r²SCAN run on orthorhombic Y5Ge4 (space group No. 64) finished: ΔEf = -0.99 eV per atom
DFT-LDA run on monoclinic MgZn3S2Se2 (space group No. 5) finished: ΔEf = -0.92 eV per atom